Computed values

crystal	symmetry	theory	result
CuGeMgPd	F-43m	GAM	volume of the conventional unit cell 245.2 Å³; number of atoms in the cell 16
HfIr6Sn	Amm2	DFT (PBEsol)	volume of the conventional unit cell (Z = 6) 728.6 Å³
C2Mo5	C2/c	r2SCAN meta-GGA	volume of the conventional unit cell 362.6 Å³; number of formula units Z 4
CuBiO2	C2/m	SevenNet-l3i5 (machine-learned potential)	volume of the conventional unit cell 282.9 Å³; number of formula units Z 4; volume per atom 17.68 Å³
TaTi2RuO8	Pmmm	PET-OMat-S (machine-learned potential)	volume of the conventional unit cell (12 atoms) 133.8 Å³; volume per atom 11.15 Å³
LiO5Ta2	Pnma	r2SCAN meta-GGA	volume of the conventional unit cell 403.7 Å³; number of formula units Z 4
stannite Cu2HgSiTe4	I-42m	r2SCAN meta-GGA	volume of the conventional unit cell (Z = 2) 448.3 Å³; volume per atom 28.02 Å³
ZnCo16Ge7O32	Cm	HSE06 hybrid DFT	volume of the conventional unit cell 1157 Å³; number of formula units Z 2; volume per atom 10.33 Å³
CaYAg2	P4/mmm	r2SCAN meta-GGA	volume of the conventional unit cell 98.12 Å³; number of atoms in the cell 4; volume per atom 24.53 Å³
A15 SbTa3	-	r2SCAN meta-GGA	volume of the conventional unit cell (8 atoms) 146.3 Å³; volume per atom 18.29 Å³
BCsF4	I41/amd	r²SCAN0	volume of the conventional unit cell 405.1 Å³; number of atoms in the cell 24; volume per atom 16.88 Å³
chalcopyrite Sb2SiZn	-	DFT (PBEsol)	volume of the conventional unit cell 432.8 Å³; number of formula units Z 4; volume per atom 27.05 Å³
IrLuO4	Pnma	r2SCAN meta-GGA	volume of the conventional unit cell (Z = 4) 307.2 Å³; volume per atom 12.80 Å³
STi3	P6322	r2SCAN meta-GGA	volume of the conventional unit cell (8 atoms) 136.2 Å³; volume per atom 17.03 Å³
CoFe3	P4/mmm	DFT (PBEsol)	volume of the conventional unit cell 44.09 Å³; number of formula units Z 1
Se3SrV	P21	r2SCAN meta-GGA	volume of the conventional unit cell 250.8 Å³; number of formula units Z 2
YFeO3	R-3c	r2SCAN meta-GGA	volume of the conventional unit cell (hexagonal axes) 341.0 Å³; number of atoms in the cell 30
La4Co3C5	C2/m	r2SCAN meta-GGA	volume of the conventional unit cell (24 atoms) 407.8 Å³
Na8S9Ta2	P-1	r2SCAN meta-GGA	volume of the conventional unit cell (Z = 1) 510.7 Å³
1T-Se2Sn	-	r²SCAN+D3(BJ)	volume of the conventional unit cell (Z = 1) 78.89 Å³
AlF6Pd	C2/m	r²SCAN+rVV10	volume of the conventional unit cell (16 atoms) 187.2 Å³; volume per atom 11.70 Å³
B1 PbTe	-	r2SCAN meta-GGA	volume of the conventional unit cell (Z = 4) 279.2 Å³
Co2TiSi2	I4/mmm	DFT-LDA	volume of the conventional unit cell 122.2 Å³; number of atoms in the cell 10
O5PW	Pnma	DFT (PBEsol)	volume of the conventional unit cell 397.0 Å³; number of atoms in the cell 28
BiO3Pr	R3c	r2SCAN meta-GGA	volume of the conventional unit cell (hexagonal axes, Z = 6) 510.3 Å³
Sn3SSe2	Immm	DFT (PBEsol)	volume of the conventional unit cell 303.6 Å³; number of atoms in the cell 12
BInN2	P-6m2	DFT-LDA	volume of the conventional unit cell (4 atoms) 45.57 Å³; volume per atom 11.39 Å³
MgRb2Se6Zr2	C2/m	r²SCAN+rVV10	volume of the conventional unit cell (Z = 2) 638.7 Å³
Bi5S9Sb	Cm	r²SCAN+D3(BJ)	volume of the conventional unit cell 775.8 Å³; number of formula units Z 2; volume per atom 25.86 Å³
Ca5OS4	I4/mmm	DFT (PBEsol)	volume of the conventional unit cell (Z = 2) 417.4 Å³; volume per atom 20.87 Å³
MgP4SSc4	I4/mmm	r2SCAN meta-GGA	volume of the conventional unit cell 373.6 Å³; number of atoms in the cell 20
rock-salt InSe	Fm-3m	DFT (PBEsol)	volume of the conventional unit cell 195.6 Å³; number of formula units Z 4